Calculated properties

| Compound | Symmetry | System | Functional | Computed band gap [eV] | measured |
|---|---|---|---|---|---|
| Si7C | I-42m, No. 121 | at 7.5 GPa | DFT-PBEsol | 0.16 | - |
| Zn2TlRbSb2 | P-3m1, No. 164 | - | DFT-HSE06 | 0.98 | - |
| Co9Ge4B2 | I-42m, No. 121 | - | DFT-r2SCAN | 0.00 | - |
| UO3 (uranic oxide) | Pnma, No. 62 | - | G0W0 with spin-orbit coupling | 3.45 | UO3 (phase not stated): band gap = 2.3 eV |
| Al3In5P4Sb4 | R3m, No. 160 | - | DFT-PBEsol | 0.00 | - |
| Ag3Sc2Ba | P4/mmm, No. 123 | - | mBEEF | 0.00 | - |
| InMg2NaSe4 | C2, No. 5 | - | DFT-HSE06 | 2.66 | - |
| Ba3NBi | P63/mmc | on the lattice of Ba3NSb | DFT-HSE06 | 1.44 | - |
| calomel (mercury monochloride) | - | - | r2SCAN+D3 | 2.77 | band gap = 3.5 eV |
| Ga3Y6Mg2Si | I4mm, No. 107 | -2.4% biaxial strain in the (001) plane, other dimensions held | DFT-HSE06 | 0.00 | - |
| Lu2NiIn2Sn4 | Cmmm | - | DFT-PBEsol | 0.00 | - |
| rock-salt cadmium monosulfide | - | - | DFT-HSE06 | 1.23 | CdS (wurtzite, zincblende): band gap = 2.42 eV (300 K, direct) |